Calculated properties

formula & symmetry & theory & result \\
\hline
orthorhombic iron dititanate (FeTi2O5) & #63 & r2SCAN & cell volume V 366.4 Å³; number of atoms in the cell 32 \\
monoclinic CuPtCo2O4 & #10 & SevenNet-l3i5 (machine-learned potential) & unit cell volume (Z = 1) 86.66 Å³; volume per atom 10.83 Å³ \\
monoclinic Sr2Ga3Al & #8 & PBEsol & unit cell volume 276.6 Å³; number of formula units Z 2; volume per atom 23.05 Å³ \\
orthorhombic Ti2ZnO & #63 & PBEsol & unit cell volume 196.0 Å³; number of atoms in the cell 16 \\
Ge2SeS3 & Pmc21 & r2SCAN & cell volume V (12 atoms) 257.3 Å³ \\
trigonal Sc2Ge2Te5 & #164 & LDA & cell volume 244.2 Å³; number of atoms in the cell 9; volume per atom 27.13 Å³ \\
hexagonal Yb2Fe17 & - & r2SCAN & unit cell volume (38 atoms) 521.0 Å³; volume per atom 13.71 Å³ \\
rhombohedral RbGdIn2I6 & #146 & MACE-MPA-0 (machine-learned potential) & unit cell volume (hexagonal axes, 30 atoms) 1529 Å³; volume per atom 50.98 Å³ \\
tetragonal BiTh3Te2 & #123 & r²SCAN+rVV10 & cell volume V 173.8 Å³; number of formula units Z 1 \\
trigonal Au2Zn3 & #164 & r2SCAN & cell volume 85.88 Å³; number of atoms in the cell 5; volume per atom 17.18 Å³ \\
fluorite-type PtIn2 & - & r2SCAN & unit cell volume 262.9 Å³; number of formula units Z 4; volume per atom 21.91 Å³ \\
MgZn2O3 & P-3m1 & PBEsol & unit cell volume 57.52 Å³; number of atoms in the cell 6 \\
tetragonal Mo8MnCoPt2Ni4 & #139 & PBEsol & volume of the conventional unit cell 425.2 Å³; number of atoms in the cell 32 \\
monoclinic CoV2Se4 & #12 & MACE-MPA-0 (machine-learned potential) & cell volume (14 atoms) 243.4 Å³ \\
hcp elemental silver & - & vdW-DF & unit cell volume 38.38 Å³; number of atoms in the cell 2 \\
cubic sodium tantalum oxide & #221 & PBE & unit-cell volume (5 atoms) 63.02 Å³; volume per atom 12.60 Å³ \\